Calculated properties

1. Sr2CaMoO6 [C2/m]: DFT (r2SCAN) unit cell volume 276.3 Å³, number of formula units Z 2